Calculated properties

1. monoclinic cesium hexachlorotantalate [C2/c]: r2SCAN+rVV10 average volume per atom 28.2 Å³ per atom
2. Pd7SbAs2 [I4/mmm]: DFT-r2SCAN average partial charge on palladium by Bader partitioning -0.11 e, average partial charge on antimony by Bader partitioning 0.54 e, average partial charge on arsenic by Bader partitioning 0.13 e
3. hexagonal YIn₂ [P6/mmm]: DFT-r2SCAN real part of the dielectric function at 633 nm 2.2, imaginary part of the dielectric constant at a wavelength of 633 nm 25
4. monoclinic SbS₂ [C2/m], mobile electrons: r2SCAN with spin–orbit coupling (remark: The undoped crystal's own electrons and holes change the coefficient by 10 μV/K or more up to 10¹⁸ per cm³ at 900 K, and the second set's often at heavier doping and lower temperature too. Those values hang on the gap, and on giving electrons and holes the same relaxation time. r2SCAN usually makes a gap too narrow. HSE06 gives these bands a gap of 1.34 eV) thermoelectric power at 300 K and a carrier density of 1e+18 cm⁻³ -468 uV/K, thermoelectric power at 300 K and a carrier density of 1e+19 cm⁻³ -280 uV/K, thermoelectric power at 300 K and a carrier density of 1e+20 cm⁻³ -135 uV/K, thermoelectric power at 300 K and a carrier density of 1e+21 cm⁻³ -43 uV/K
5. monoclinic CsRb₅Cl₆ [C2/m]: r2SCAN with spin–orbit coupling spin splitting ΔEVB 0.00 meV, VB spin-splitting coefficient α 0.00 eV Å, energy separation of the spin-split conduction bands 0.00 meV, spin-splitting coefficient αCB 0.00 eV Å
6. amorphous lanthanum zirconium oxide (La₀.₆₆Zr₀.₃₄O₁.₆₇): r2SCAN+rVV10 (remark: a learned potential made the glass) harmonic phonon specific heat at 100 K 0.175 kJ/(kg K), harmonic phonon specific heat at 150 K 0.252 kJ/(kg K), harmonic phonon specific heat at 200 K 0.306 kJ/(kg K), harmonic phonon specific heat at 250 K 0.342 kJ/(kg K), harmonic phonon specific heat at 300 K 0.367 kJ/(kg K), harmonic phonon specific heat at 400 K 0.397 kJ/(kg K)
7. orthorhombic LaAuZn₃(001) [Cmcm], outermost layer a half-occupied layer of Zn, subsurface LaAuZn: DFT-r2SCAN surface energy σ 1.10 J/m2
8. triclinic Co₃Cr₄(PO₄)₆ [P1̄]: r2SCAN+U average partial charge on cobalt by Bader partitioning 1.48 e, average partial charge on chromium by Bader partitioning 1.99 e, average partial charge on phosphorus by Bader partitioning 3.89 e, average partial charge on oxygen by Bader partitioning -1.49 e